First-principles data

formula, space group, functional, remark, result
Ti2AlN(0001) [P6_3/mmc]/SnO2(100) [P4_2/mnm], -, r²SCAN+rVV10, this method failed a lab check: work of separation, work of separation 5.21 J/m²
ScAs (scandium arsenide), #194, DFT-PBEsol, -, density 4.94 g/cm³; energy above competing phases 44 meV/atom; states at Fermi level 0.16 per eV per atom